Calculated properties

[DFT (r2SCAN)] SrGeIrO6 (space group P-31c), temp. 300 K: median mean free path of heat-carrying phonons = 33 nm, median speed of heat-carrying phonons = 2.7 km/s, median lifetime of the phonons responsible for heat conduction = 13 ps
[DFT (r2SCAN)] YGa2 (space group P6/mmm): pressure dependence ∂νi/∂P of the highest-frequency vibration = 4.1 cm-1/GPa, Grüneisen parameter of the highest-frequency mode = 1.17, lowest Grüneisen parameter among modes from 50 cm-1 upward = 1.17, bulk modulus (K) = 79 GPa